Simulation summary

We ran DFT-PBEsol on AgPAsI (Pmm2) and found that its unit-cell volume (Z = 1) is 90.88 Å³ and its volume per atom is 22.72 Å³.